DFT results

Zr₂Ru in No. 164 was studied in PBEsol+DMFT, where its electronic specific-heat coefficient γ equals 9.711 mJ/(mol K²). Ta₃Nb₂CrC₆ in No. 156 (-3% [1-100] uniaxial strain) was studied in PBEsol+DMFT, where its electronic specific-heat coefficient γ equals 35.51 mJ/(mol K²).